{"compound": "MnFeSe₄", "space_group": "P2/m", "method": "r²SCAN+rVV10", "elastic constant (C11) [GPa]": 102, "elastic constant (C12) [GPa]": 26.8, "elastic constant (C13) [GPa]": 25.7, "elastic constant (C22) [GPa]": 110, "elastic constant (C23) [GPa]": 25.6, "elastic constant (C33) [GPa]": 35.4}
{"compound": "cristobalite-type boron phosphate", "space_group": "I-4", "method": "DFT (r2SCAN)", "elastic constant (C11) [GPa]": 159, "elastic constant (C12) [GPa]": -38.8, "elastic constant (C13) [GPa]": 50.9, "elastic constant (C33) [GPa]": 178, "elastic constant (C44) [GPa]": 70.7, "elastic constant (C66) [GPa]": 60.9}
{"compound": "HfZr2Ni4As4", "space_group": "Pm", "method": "DFT (r2SCAN)", "elastic constant (C46) [GPa]": -1.2}
{"compound": "ZrCuAgZn", "space_group": "F-43m", "method": "DFT (r2SCAN)", "elastic constant (C11) [GPa]": 163, "elastic constant (C12) [GPa]": 109, "elastic constant (C44) [GPa]": 75.0}
{"compound": "CaAsO₃", "space_group": "P-1", "method": "DFT (r2SCAN)", "elastic constant (C44) [GPa]": 24.7, "elastic constant (C55) [GPa]": 37.7, "elastic constant (C66) [GPa]": 26.7, "elastic constant (C14) [GPa]": 10.6, "elastic constant (C15) [GPa]": 19.4, "elastic constant (C16) [GPa]": 9.8}
{"compound": "Pd5Au4Al4", "space_group": "I4/m", "method": "DFT (r2SCAN)", "elastic constant (C11) [GPa]": 190, "elastic constant (C12) [GPa]": 147, "elastic constant (C13) [GPa]": 134, "elastic constant (C33) [GPa]": 222, "elastic constant (C44) [GPa]": 39.1, "elastic constant (C66) [GPa]": 37.5}
{"compound": "YSc₂ZrS₄", "space_group": "P2/m", "method": "DFT (r2SCAN)", "elastic constant (C44) [GPa]": 91.0, "elastic constant (C55) [GPa]": 89.6, "elastic constant (C66) [GPa]": 59.7, "elastic constant (C15) [GPa]": -41.0, "elastic constant (C25) [GPa]": 40.8, "elastic constant (C35) [GPa]": 0.5}
{"compound": "CaB₅O₈(OH)·H₂O", "space_group": "P2₁/c", "method": "r²SCAN+rVV10", "elastic constant (C11) [GPa]": 168, "elastic constant (C12) [GPa]": 9.0, "elastic constant (C13) [GPa]": 43.4, "elastic constant (C22) [GPa]": 70.2, "elastic constant (C23) [GPa]": 13.4, "elastic constant (C33) [GPa]": 157}
{"compound": "Pd₆CuZn", "space_group": "P4/mmm", "method": "DFT (r2SCAN)", "elastic constant (C11) [GPa]": 205, "elastic constant (C12) [GPa]": 155, "elastic constant (C13) [GPa]": 162, "elastic constant (C33) [GPa]": 205, "elastic constant (C44) [GPa]": 69.0, "elastic constant (C66) [GPa]": 61.4}
{"compound": "orthorhombic Ti₃Sn", "method": "DFT (r2SCAN)", "elastic constant (C44) [GPa]": 55.6, "elastic constant (C55) [GPa]": 54.1, "elastic constant (C66) [GPa]": 34.6}
{"compound": "BaAg₂MgV₂O₈", "space_group": "P-3", "method": "DFT (r2SCAN)", "elastic constant (C15) [GPa]": -1.1}
{"compound": "FeCo3", "space_group": "P2/m", "method": "DFT (r2SCAN)", "elastic constant (C11) [GPa]": 349, "elastic constant (C12) [GPa]": 141, "elastic constant (C13) [GPa]": 118, "elastic constant (C22) [GPa]": 377, "elastic constant (C23) [GPa]": 87.5, "elastic constant (C33) [GPa]": 400}
{"compound": "Ho2RhIn8", "space_group": "P4/mmm", "method": "DFT (r2SCAN)", "elastic constant (C11) [GPa]": 124, "elastic constant (C12) [GPa]": 44.0, "elastic constant (C13) [GPa]": 49.3, "elastic constant (C33) [GPa]": 121, "elastic constant (C44) [GPa]": 32.0, "elastic constant (C66) [GPa]": 30.8}
{"compound": "Mg₂TiTa₂N₆", "space_group": "C2/m", "method": "DFT (r2SCAN)", "elastic constant (C46) [GPa]": -14.0}
{"compound": "Pd₆Au₅Zn", "space_group": "Cmmm", "method": "DFT (r2SCAN)", "elastic constant (C11) [GPa]": 250, "elastic constant (C12) [GPa]": 80.8, "elastic constant (C13) [GPa]": 160, "elastic constant (C22) [GPa]": 251, "elastic constant (C23) [GPa]": 157, "elastic constant (C33) [GPa]": 174}
{"compound": "Bi₂ZnCrO₆", "space_group": "P1", "method": "r²SCAN+U", "elastic constant (C24) [GPa]": -14.0, "elastic constant (C25) [GPa]": -0.7, "elastic constant (C26) [GPa]": -22.2, "elastic constant (C34) [GPa]": -31.6, "elastic constant (C35) [GPa]": -7.2, "elastic constant (C36) [GPa]": -2.7}
{"compound": "SrV4O10", "space_group": "Cm", "method": "r²SCAN+U and HSE06", "elastic constant (C44) [GPa]": 52.0, "elastic constant (C55) [GPa]": 35.6, "elastic constant (C66) [GPa]": 56.6, "elastic constant (C15) [GPa]": 0.5, "elastic constant (C25) [GPa]": -3.4, "elastic constant (C35) [GPa]": 6.8}
{"compound": "YFeSn₂", "space_group": "P-1", "method": "DFT (r2SCAN)", "elastic constant (C24) [GPa]": -7.1, "elastic constant (C25) [GPa]": -1.5, "elastic constant (C26) [GPa]": 2.0, "elastic constant (C34) [GPa]": 12.8, "elastic constant (C35) [GPa]": 0.5, "elastic constant (C36) [GPa]": 0.5}
{"compound": "Ca₂TiTaN₄", "space_group": "P2/m", "method": "DFT (r2SCAN)", "elastic constant (C11) [GPa]": 409, "elastic constant (C12) [GPa]": 98.7, "elastic constant (C13) [GPa]": 94.0, "elastic constant (C22) [GPa]": 416, "elastic constant (C23) [GPa]": 95.6, "elastic constant (C33) [GPa]": 417}
{"compound": "Rh₂AgZn₉", "space_group": "P4/mmm", "method": "DFT (r2SCAN)", "elastic constant (C11) [GPa]": 161, "elastic constant (C12) [GPa]": 116, "elastic constant (C13) [GPa]": 114, "elastic constant (C33) [GPa]": 164, "elastic constant (C44) [GPa]": 74.5, "elastic constant (C66) [GPa]": 72.8}
{"compound": "Ba₂AgAu₃Ga₄", "space_group": "P-4m2", "method": "DFT (r2SCAN)", "elastic constant (C11) [GPa]": 107, "elastic constant (C12) [GPa]": 33.0, "elastic constant (C13) [GPa]": 60.1, "elastic constant (C33) [GPa]": 79.2, "elastic constant (C44) [GPa]": 23.8, "elastic constant (C66) [GPa]": 9.2}
{"compound": "TiTaRu₂", "space_group": "P4/mmm", "method": "DFT (r2SCAN)", "elastic constant (C11) [GPa]": 358, "elastic constant (C12) [GPa]": 165, "elastic constant (C13) [GPa]": 209, "elastic constant (C33) [GPa]": 342, "elastic constant (C44) [GPa]": 94.3, "elastic constant (C66) [GPa]": 97.3}
{"compound": "HoIrSi", "space_group": "Pnma", "method": "DFT (r2SCAN)", "elastic constant (C11) [GPa]": 267, "elastic constant (C12) [GPa]": 83.4, "elastic constant (C13) [GPa]": 126, "elastic constant (C22) [GPa]": 271, "elastic constant (C23) [GPa]": 131, "elastic constant (C33) [GPa]": 210}
{"compound": "loellingite iron diarsenide", "method": "DFT (r2SCAN)", "elastic constant (C11) [GPa]": 338, "elastic constant (C12) [GPa]": 68.8, "elastic constant (C13) [GPa]": 99.6, "elastic constant (C22) [GPa]": 368, "elastic constant (C23) [GPa]": 32.7, "elastic constant (C33) [GPa]": 262}
{"compound": "SrFe₂O₄", "space_group": "P2₁/c", "method": "r²SCAN+U", "elastic constant (C44) [GPa]": 32.8, "elastic constant (C55) [GPa]": 28.9, "elastic constant (C66) [GPa]": 28.4, "elastic constant (C15) [GPa]": -4.6, "elastic constant (C25) [GPa]": -3.0, "elastic constant (C35) [GPa]": -8.0}
{"compound": "CoNi₂PtN", "space_group": "P4/mmm", "method": "DFT (r2SCAN)", "elastic constant (C11) [GPa]": 389, "elastic constant (C12) [GPa]": 156, "elastic constant (C13) [GPa]": 160, "elastic constant (C33) [GPa]": 402, "elastic constant (C44) [GPa]": 76.6, "elastic constant (C66) [GPa]": 72.8}
{"compound": "Mg4NiIrIn2", "space_group": "P-6m2", "method": "DFT (r2SCAN)", "elastic constant (C11) [GPa]": 146, "elastic constant (C12) [GPa]": 94.8, "elastic constant (C13) [GPa]": 38.6, "elastic constant (C33) [GPa]": 122, "elastic constant (C44) [GPa]": 25.3}
{"compound": "RbGeBr3", "space_group": "Pna21", "method": "r²SCAN+rVV10", "elastic constant (C11) [GPa]": 19.1, "elastic constant (C12) [GPa]": 12.9, "elastic constant (C13) [GPa]": 6.2, "elastic constant (C22) [GPa]": 18.3, "elastic constant (C23) [GPa]": 8.5, "elastic constant (C33) [GPa]": 30.6}
{"compound": "Ti4C2O", "space_group": "C2/m", "method": "DFT (r2SCAN)", "elastic constant (C11) [GPa]": 352, "elastic constant (C12) [GPa]": 108, "elastic constant (C13) [GPa]": 125, "elastic constant (C22) [GPa]": 421, "elastic constant (C23) [GPa]": 73.0, "elastic constant (C33) [GPa]": 368}
{"compound": "olivine iron germanium sulfide", "method": "DFT (r2SCAN)", "elastic constant (C11) [GPa]": 110, "elastic constant (C12) [GPa]": 42.3, "elastic constant (C13) [GPa]": 43.4, "elastic constant (C22) [GPa]": 114, "elastic constant (C23) [GPa]": 36.2, "elastic constant (C33) [GPa]": 136}
{"compound": "LaMg₅Pt₂", "space_group": "Immm", "method": "DFT (r2SCAN)", "elastic constant (C44) [GPa]": 19.0, "elastic constant (C55) [GPa]": 24.0, "elastic constant (C66) [GPa]": 44.4}
{"compound": "C₇H₁₄Cl₂N₄O₂Zn", "space_group": "P-1", "method": "r²SCAN+rVV10", "elastic constant (C44) [GPa]": 6.6, "elastic constant (C55) [GPa]": 6.1, "elastic constant (C66) [GPa]": 4.9, "elastic constant (C14) [GPa]": -0.4, "elastic constant (C15) [GPa]": -3.6, "elastic constant (C16) [GPa]": 5.0}